Calculated properties

| Compound | Method | Lowest optical phonon at the zone centre (negative if imaginary) [cm⁻¹] | Mean linear thermal expansion coefficient at 300 K [10⁻⁶/K] | Thermal expansion coefficient across the c axis at 300 K [10⁻⁶/K] | Thermal expansion coefficient along the c axis at 300 K [10⁻⁶/K] | Mean Grüneisen parameter at 300 K | Heat capacity at constant pressure at 300 K [J/(mol K)] | experiment |
|---|---|---|---|---|---|---|---|---|
| WC-type CTa | GGA-PBEsol | 505.2 | 6.428 | 6.146 | 6.994 | 2.013 | 40.76 | CTa (B1 (NaCl), Fm-3m): linear thermal expansion coefficient 6.3 10⁻⁶/K (MC_x); CTa (Fm-3m): heat capacity 8.76 cal/(mol K) (298.15 K, low-temperature calorimetry); CTa (fcc, Fm-3m): linear thermal expansion coefficient 6.3 10⁻⁶/K, linear thermal expansion coefficient 6.29 10⁻⁶/K |